Calculated properties

Task: estimate the DFT (r2SCAN) result for the rock-salt gallium(II) telluride (1 1 0) surface (Fm3̄m, cubic) (GaTe-terminated, with GaTe beneath).
Answer: WF 4.65 eV

Task: estimate the DFT (r2SCAN) result for the Sc₃Zn₇Ga₂ (1 0 0) surface (C2/m, monoclinic) (t_film = 12.7 Å).
Answer: WF 3.85 eV

Task: estimate the DFT (r2SCAN) result for the Cu₃AsSe₂S₂ (0 0 1) surface (Fmm2, orthorhombic) (terminated by half a plane of Se, with As beneath).
Answer: WF 5.62 eV

Q: What does r2SCAN+rVV10 give for the ZrNi₂Be₃ (112̄1) surface (P6/mmm, hexagonal)?
A: The WF is 4.29 eV.

Task: estimate the DFT (r2SCAN) result for the VReSi₄ (1 3 1) surface (Cmmm, orthorhombic).
Answer: WF 4.54 eV

Task: estimate the DFT (r2SCAN) result for the Sr₂GaSi₃ (0 0 1) surface (Pmm2, orthorhombic) (Ga-terminated, with Si beneath).
Answer: WF 5.11 eV

Task: estimate the DFT (r2SCAN) result for the EuCuIn₄ (0 1 0) surface (Cmcm, orthorhombic) (terminated by half a plane of In, with In beneath).
Answer: WF 4.06 eV

Task: estimate the DFT (r2SCAN) result for the Mg₆Ni (1 0 1) surface (P1̄, triclinic) (ISPIN = 1).
Answer: WF 3.85 eV

Q: What does DFT (PBEsol) give for the HfW₂RuO₈ (0 1 0) surface (Cmm2, orthorhombic) (t_film = 3.4 Å)?
A: The WF is 6.51 eV.

Q: What does DFT (r2SCAN) give for the PtSnO₄ (1 0 1) surface (P2/m, monoclinic)?
A: The WF is 6.25 eV.

Q: What does DFT (PBEsol) give for the MnP-type vanadium monosulfide (0 1 0) surface (t_film = 9.5 Å)?
A: The WF is 4.32 eV.

Task: estimate the DFT (r2SCAN) result for the CoNi₂Al₂ (0001) surface (R3̄m, rhombohedral) (t_film = 9.7 Å).
Answer: WF 4.71 eV

Task: estimate the DFT (r2SCAN) result for the LaNiSi (1 1 2) surface (I4₁md, tetragonal) (Si-terminated, with La beneath).
Answer: WF 3.50 eV

Task: estimate the DFT (r2SCAN) result for the Nb₆Zn₇ (0001) surface (R3̄m, rhombohedral) (terminated by 3 Zn, with Nb beneath).
Answer: WF 4.85 eV

Q: What does DFT (r2SCAN) give for the (101̄0) facet of scandium monoselenide (ScSe) (P6₃/mmc, hexagonal)?
A: The WF is 3.59 eV.

Q: What does DFT (r2SCAN) give for the MnPd₂As (1 1 0) surface (Fm3̄m, cubic)?
A: The WF is 4.47 eV.

Q: What does DFT (r2SCAN) give for the Na₂Fe₂OSe₂ (1 0 0) surface (I4/mmm, tetragonal) (t_film = 8.0 Å)?
A: The WF is 3.59 eV.

Q: What does hybrid DFT (HSE06) give for a sheet of Nb3Se2?
A: The WF is 4.07 eV.

Task: estimate the DFT (r2SCAN) result for the Sc₄Ir₃Zn (101̄1) surface (R3̄m, rhombohedral) (Zn-terminated, with Sc beneath).
Answer: WF 3.53 eV

Task: estimate the DFT (r2SCAN) result for the Ca₂MnIr₃ (101̄1) surface (R3̄m, rhombohedral) (Ca-terminated, with MnIr₂ beneath).
Answer: WF 2.05 eV

Q: What does DFT (r2SCAN) give for the vanadium aluminum carbide MAX phase (0001) surface (Al-terminated, with V beneath)?
A: The WF is 4.20 eV.

Q: What does DFT (r2SCAN) give for the LiB₁₃C₂ (0 1 1) surface (Imma, orthorhombic) (Li-terminated, with 2 B beneath)?
A: The WF is 4.11 eV.

Task: estimate the DFT (r2SCAN) result for the ZrIn₃ (0 0 1) surface (I4/mmm, tetragonal) (terminated by 2 In, with In beneath).
Answer: WF 4.20 eV

Q: What does DFT (r2SCAN) give for the Co₂PtGe₄As₂ (2 0 1̄) surface (P2₁/c, monoclinic)?
A: The WF is 4.68 eV.

Q: What does DFT (r2SCAN) give for the TaCo₄Ga₃ (1 0 1) surface (I4/mmm, tetragonal) (Ga-terminated, with Co, Ga, Co and Ta beneath)?
A: The WF is 4.69 eV.

Q: What does DFT (r2SCAN) give for the (001) surface of Hf3TiN2 (Amm2) (ending in Ti over N)?
A: The WF is 3.60 eV.

Task: estimate the hybrid DFT (HSE06) result for the Zr₂In (0 0 1) surface (C2/m, monoclinic) (t_film = 6.9 Å).
Answer: WF 3.62 eV

Q: What does DFT (r2SCAN) give for the NiIr (1 0 4) surface (Pnma, orthorhombic)?
A: The WF is 5.18 eV.

Q: What does r2SCAN+rVV10 give for the (010) surface of Ag2HgGeTe2Se2 (Fmm2) (ending in HgGeSe2 over Te)?
A: The WF is 5.37 eV.

Task: estimate the DFT (PBEsol) result for the ScHf₂TiN₄ (2 0 1) surface (Cmmm, orthorhombic).
Answer: WF 2.37 eV

Q: What does r2SCAN+SOC give for the TiNbMo₂N₄ (112̄0) surface (P6̄m2, hexagonal) (t_film = 7.1 Å)?
A: The WF is 3.77 eV.

Q: What does DFT (r2SCAN) give for the (1 1 1) facet of ytterbium hexaboride (YbB₆) (Pm3̄m, cubic) (terminated by 3 B, with Yb beneath)?
A: The WF is 4.67 eV.
As measured, YbB6 (Pm-3m) has a work function of 3.13 eV (thermionic emission).